Calculated properties

Na<sub>2</sub>Pt<sub>3</sub>Te<sub>4</sub> (#69)
functional: DFT (r2SCAN)
unit-cell volume (Z = 4): 976.2 Å³

GaB<sub>3</sub>P<sub>4</sub> (#215)
functional: PET-MAD-S 1.6 (machine-learned potential)
unit-cell volume: 108.8 Å³
number of atoms in the cell: 8

PdGe<sub>2</sub> (#58)
functional: DFT (PBEsol)
unit cell volume (6 atoms): 103.6 Å³

In<sub>2</sub>Al<sub>2</sub>N<sub>3</sub>As (#25)
functional: DFT (r2SCAN)
volume of the unit cell (8 atoms): 122.7 Å³

HgInF<sub>5</sub> (#63)
functional: PET-MAD-S 1.6 (machine-learned potential)
cell volume V: 404.8 Å³
number of formula units Z: 4
volume per atom: 14.46 Å³

Ca<sub>2</sub>Ni<sub>7</sub> (#166)
functional: DFT (r2SCAN)
unit cell volume (hexagonal axes): 751.7 Å³
number of atoms in the cell: 54

TeAsBr (#186)
functional: HSE06+D3
cell volume: 171.3 Å³
number of atoms in the cell: 6
volume per atom: 28.55 Å³

Ga<sub>2</sub>AlBSb<sub>4</sub> (#160)
functional: DFT (PBEsol)
conventional cell volume (hexagonal axes, 24 atoms): 622.6 Å³
volume per atom: 25.94 Å³

SnSi3O8 (C2/m)
functional: rigid-ion Morse (force field)
volume of the unit cell: 220.1 Å³
number of formula units Z: 2
volume per atom: 9.170 Å³

CaAg<sub>6</sub>Ge<sub>2</sub> (#123)
functional: r²SCAN+rVV10
volume of the unit cell: 168.6 Å³
number of atoms in the cell: 9
volume per atom: 18.73 Å³

Pb<sub>4</sub>ZnS<sub>2</sub>Se<sub>3</sub> (#166)
functional: DFT (PBEsol)
cell volume V (hexagonal axes, Z = 3): 753.5 Å³
volume per atom: 25.12 Å³

Cu2GaAl (C2/m)
functional: r²SCAN+SOC
cell volume: 106.9 Å³
number of atoms in the cell: 8